TmAcW₂N₆ (space group #15) by r2SCAN shifted to the HSE06 gap (remark: 4f levels left out) => direct absorption onset at α = 1 μm⁻¹ 3.46 eV, calculated absorption onset relative to the band gap 0.20 eV, direct absorption onset at α = 10 μm⁻¹ 3.68 eV, coefficient of direct absorption for 589 nm light 0.00 per μm, ideal PCE at 0.5 μm absorber thickness (direct transitions only) 1.3 %
HfSn₂O₄ (space group #135) by r2SCAN+rVV10 => V/N 16.9 A^3/atom
MgTi₂Sn (space group #123) by revTPSS => DOS within ~0.2 eV of EF 0.983 states/eV per atom, mean Fermi speed 3.041 10⁵ m/s
Rb₂AgNbSe₄ (space group #70) by r2SCAN+rVV10 => EFG Vzz (Rb) 1.33 ×10²¹ V/m², Rb quadrupolar asymmetry parameter ηQ 0.09, absolute value of eQV_zz/h at the rubidium nucleus 4.29 MHz, highest Rb NQR frequency 2.15 MHz, EFG Vzz (Ag) -4.50 ×10²¹ V/m², Ag quadrupolar asymmetry parameter ηQ 0.21